DFT-PBEsol run on Al3As4Ga3N2 (P3m1, No. 156) finished: lowest Γ-point phonon frequency excluding acoustic modes (imaginary reported as negative) = 42.31 cm-1
r²SCAN+rVV10 run on Ag2CdSeSiTe3 (Cm, No. 8) finished: computed direct gap E_g^dir = 0.68 eV, computed E_g^SOC = 0.56 eV
DFT (LDA) run on ScAuO3 (Cmmm) finished: average volume per atom = 12.4 A^3/atom
hybrid DFT (HSE06) run on La0.1Y0.9NbO4 (C2/c, No. 15), random solid solution finished: computed E_g^SOC = 5.25 eV, computed direct gap E_g^dir = 5.38 eV, computed band-gap bowing = 0.09 eV
DFT (r2SCAN) run on PdNb2S6, sheet finished: a-axis lattice constant = 3.288 Å, b-axis lattice constant = 18.24 Å, average nearest-neighbour interatomic distance = 2.403 Å, out-of-plane distance between the outermost atoms = 3.630 Å
r²SCAN+U and HSE06 run on GaAl2VO6 (R3) (remark: signs depend on the cell's orientation) finished: piezoelectric modulus d11 = -2.8 pC/N, piezoelectric modulus d14 = 1.8 pC/N, piezoelectric modulus d15 = 5.7 pC/N, piezoelectric modulus d22 = 0.2 pC/N, piezoelectric modulus d31 = 0.0 pC/N, piezoelectric modulus d33 = 2.3 pC/N
DFT-PBEsol run on AuBiPb (F-43m, No. 216) finished: average volume per atom = 27.8 A^3/atom
DFT (r2SCAN) run on AuInLa3Mg2Pt2 (Amm2, No. 38) finished: (ρλ)_max (worst transport axis) = 37.0 ×10⁻¹⁶ Ω m²
DFT (r2SCAN) run on AsHfMn (Pnma, No. 62) finished: shortest Mn–As distance = 2.49 Å, shortest Hf–As distance = 2.72 Å
r²SCAN+rVV10 run on a-Si0.15As0.05Te0.5S0.3 (remark: a learned potential made the glass; the alloy has partly unmixed) finished: static dielectric constant = 19.9
DFT (r2SCAN) run on Cr2O8RbSc (P-3m1, No. 164) finished: effective mass of electrons in the (001) plane = 1.5 m0, electron effective mass along c = 4.9 m0
r²SCAN+rVV10 run on C7H6BNO3 (P21/c, No. 14) finished: E(VB) − E(VB−1) = 0.00 eV
DFT (r2SCAN) run on Tm5Pd2In4 (Pbam) finished: number of electrons in occupied 5d states per Tm atom = 2.0, band center ε_5d − E_F of occupied Tm states = -2.34 eV, number of electrons in occupied 4d states per Pd atom = 9.2, band center ε_4d − E_F of occupied Pd states = -3.80 eV, number of electrons in occupied 5s states per In atom = 1.1, band center ε_5s − E_F of occupied In states = -5.92 eV
r²SCAN+SOC run on alpha-SnO (P4/nmm), holes (remark: The undoped crystal's own electrons and holes change the coefficient by 10 μV/K or more up to 10²⁰ per cm³ at 300 K, up to 10²⁰ at 600 K and up to 10²⁰ at 900 K, and the second set's often at heavier doping and lower temperature too. Those values, of which some even have their sign reversed, hang on the gap, and on giving electrons and holes the same relaxation time. r2SCAN usually makes a gap too narrow. HSE06 gives these bands a gap of 0.27 eV) finished: Seebeck coefficient S at T = 300 K and doping concentration 1e+18 cm⁻³ = -103 μV K⁻¹, Seebeck coefficient S at T = 300 K and doping concentration 1e+19 cm⁻³ = -38 μV K⁻¹, Seebeck coefficient S at T = 300 K and doping concentration 1e+20 cm⁻³ = 166 μV K⁻¹, Seebeck coefficient S at T = 300 K and doping concentration 1e+21 cm⁻³ = 36 μV K⁻¹
DFT (r2SCAN) run on AlBa5Zn4 (P4/mmm, No. 123) finished: visible transmittance T_vis at a film thickness of 10 nm = 33 %, bandwidth of hyperbolic dispersion = 0.00 eV, mean ε2 over 800–2500 nm (interband only, no Drude term) = 26
DFT (r2SCAN) run on ScAlN2 (R-3m), at 5 GPa finished: a-axis lattice constant = 3.019 Å, c lattice constant = 14.67 Å, calculated density = 4.299 g/cm³, average nearest-neighbour interatomic distance = 2.101 Å, minimum distance from N to its nearest neighbors = 2.071 Å, longest N–neighbour distance in the first coordination sphere = 2.191 Å